First-principles data

Task: estimate the HSE result for C₄H₁₂Cu₃N₂₀ (P1̄, #2).
Answer: size of the largest magnetic moment inside any copper atomic sphere 0.67 Bohr magnetons